First-principles data

crystal, space group, case, functional, remark, calculated band gap [eV], experiment
Y2Cu3As4, P4/nmm, -, r2SCAN+rVV10, -, 0.00, -
tetragonal CoGePtSi, P4mm, in the PtTiGeSi lattice, HSE, -, 0.00, -
cubic GeHfLiRh, F-43m, -, HSE, -, 2.07, -
monoclinic Cr2K2Se6Si, C2/m, -, HSE, -, 2.01, -
monoclinic CoRhSe4Ti, Cm, -, HSE, -, 0.62, -
rhombohedral B2CsNbO6, R-3m, -, HSE, -, 3.76, -
orthorhombic CdCu2S2Se2Si, Fmm2, pressurized to 0.5 GPa, DSH, -, 2.38, -
monoclinic AuLiPbS2, P2/c, -, HSE, -, 1.11, -
monoclinic Cl2FGd, C2/c, -, HSE, -, 6.28, -
orthorhombic Dy4GaS9Sb, Aea2, -, HSE06+D3, 4f levels left out, 3.03, band gap 2.58 eV (orthorhombic)
chalcopyrite silver indium selenide, -, (110) in-plane biaxial strain of +0.5%, HSE, -, 0.98, "unstrained AgInSe2 (chalcopyrite, I-42d): band gap 1.24 eV"
rhombohedral B8O24V7, R-3, -, r2SCAN+U, -, 0.99, -
rhombohedral I8Mn3Pb, R-3m, -, r2SCAN+U+rVV10, -, 2.90, -
orthorhombic tantalum pentoxide, C2221, -, HSE, -, 4.52, Ta2O5 (phase not stated): band gap 3.9 eV
rhombohedral AuCa2N, R-3m, in the Ba2AuN lattice, r²SCAN, -, 0.75, -
orthorhombic CoSi3Zr, Cmmm, -, r²SCAN, -, 0.00, -
cubic Ba4Nb4O24Pb3Ti4, P-43m, -, r²SCAN, -, 0.00, -
orthorhombic CaCuO6Pt2, Cmmm, -, r2SCAN+U, -, 0.69, -
NiAs-type BaO, P63/mmc, started as P63/mmc, mBJ, -, 3.83, "BaO (rocksalt, Fm-3m): band gap 4.0 eV"
monoclinic F5NaRbSc, C2/c, -, r²SCAN, -, 7.39, -
4H-silicon carbide, -, -, rSCAN, -, 2.61, "band gap 3.25 eV (4H, 300 K)"
orthorhombic carbon diselenide, Cmce, -, LDA, doubtful: it relaxed to a cell whose proportions differ from the given one's by over 8%, 1.33, -
orthorhombic BiCo2F8Na, Cmmm, -, r2SCAN+U, -, 3.87, -
tetragonal MnPRb, P4/nmm, -, HSE, -, 1.94, -